DFT results

Crystal, Symmetry, Method, Result
Au₂YCa, P4/mmm, r2SCAN, unscreened Drude plasma energy 6.12 eV; minimum unscreened plasma energy over polarizations 6.05 eV; lowest plasmon excitation energy 11.12 eV; quasi-static Q_LSPR (−ε1/ε2) at 633 nm 1.2; percentage of solar radiation absorbed by an opaque slab 34 %; visible transmittance T_vis at a film thickness of 10 nm 61 %
Pt₆Pd₅Ta, Immm, r2SCAN, unscreened Drude plasma energy 4.16 eV; minimum unscreened plasma energy over polarizations 4.02 eV; quasi-static Q_LSPR (−ε1/ε2) at 633 nm 0.51; percentage of solar radiation absorbed by an opaque slab 29 %; visible transmittance T_vis at a film thickness of 10 nm 16 %; spectral width of the hyperbolic regime 0.00 eV
WVNb₂, Fm-3m, r2SCAN, unscreened Drude plasma energy 5.14 eV; lowest plasmon excitation energy 11.40 eV; percentage of solar radiation absorbed by an opaque slab 36 %; visible transmittance T_vis at a film thickness of 10 nm 18 %; ⟨ε2^inter⟩ (800–2500 nm) 50
AuPt₄Y₂Ge₃, P-4m2, r2SCAN, unscreened Drude plasma energy 4.02 eV; minimum unscreened plasma energy over polarizations 2.95 eV; lowest plasmon excitation energy 15.56 eV; quasi-static Q_LSPR (−ε1/ε2) at 633 nm 0.33; percentage of solar radiation absorbed by an opaque slab 43 %; visible transmittance T_vis at a film thickness of 10 nm 40 %
Nb3NiAl3Ge2, P-62m, r2SCAN, unscreened Drude plasma energy 2.03 eV; minimum unscreened plasma energy over polarizations 1.85 eV; lowest plasmon excitation energy 19.07 eV; percentage of solar radiation absorbed by an opaque slab 44 %; visible transmittance T_vis at a film thickness of 10 nm 24 %; spectral width of the hyperbolic regime 0.00 eV
Sn₃Pt₂MgBa₂, Cm, r2SCAN, unscreened Drude plasma energy 3.05 eV; minimum unscreened plasma energy over polarizations 2.36 eV; lowest plasmon excitation energy 11.38 eV; percentage of solar radiation absorbed by an opaque slab 47 %; visible transmittance T_vis at a film thickness of 10 nm 34 %; spectral width of the hyperbolic regime 0.00 eV
Sn₄Ir₂Y₃, C2/m, r2SCAN, unscreened Drude plasma energy 2.82 eV; minimum unscreened plasma energy over polarizations 2.11 eV; lowest plasmon excitation energy 14.53 eV; percentage of solar radiation absorbed by an opaque slab 49 %; visible transmittance T_vis at a film thickness of 10 nm 25 %; spectral width of the hyperbolic regime 0.00 eV
HfRhIrIn, I-4m2, r2SCAN, unscreened Drude plasma energy 4.96 eV; minimum unscreened plasma energy over polarizations 1.97 eV; lowest plasmon excitation energy 14.67 eV; percentage of solar radiation absorbed by an opaque slab 44 %; visible transmittance T_vis at a film thickness of 10 nm 23 %; spectral width of the hyperbolic regime 0.76 eV